Simulation summary

ordered AlSb0.125As0.875 (space group F-43m, No. 216), holes | r2SCAN+SOC | S at carrier concentration 1e+18 cm⁻³ and T = 900 K: 645 uV/K | S at carrier concentration 1e+19 cm⁻³ and T = 900 K: 449 uV/K | S at carrier concentration 1e+20 cm⁻³ and T = 900 K: 259 uV/K | S at carrier concentration 1e+21 cm⁻³ and T = 900 K: 107 uV/K
Li4ScOsO6 (space group C2, No. 5) | r²SCAN | band gap pressure coefficient: -15.2 meV/GPa | calculated bandgap volume deformation potential αV: 1.52 eV | calculated hydrostatic deformation potential of the lowest direct gap (dE/d ln V): 1.46 eV | logarithmic volume derivative of the magnetic moment: 0.05 | bulk modulus: 99.8 GPa
Ce2N2Se (space group P-3m1, No. 164) | HSE06 | lowest ω_opt(Γ) (< 0 if imaginary): 118.6 cm-1
K2MnCl5 (space group I4mm, No. 107) | r2SCAN+U+rVV10 | mean atomic volume: 27.9 Å3/atom
NaWCl6 (space group C2/c, No. 15) | r2SCAN+U+rVV10 | electron effective mass: 2.50 m_0
ordered AgIn0.5Al0.5Te2 (space group I-4, No. 82) | r²SCAN | powder SHG coefficient: 82.1 pm/V | largest nonlinear optical coefficient d with fundamental and second harmonic polarised in the same direction: 112 pm/V | Miller's delta: 0.190 pm/V
Ca2CuF6 (space group P42/mnm, No. 136) | r2SCAN+U | saturation magnetisation μ_0M_s: 0.092 T
Ta5Ru6Sn (space group P2/m, No. 10) | r²SCAN | Sn 5p PDOS per atom integrated over occupied states: 2.8 | occupied Sn 5p band center relative to the Fermi level: -4.56 eV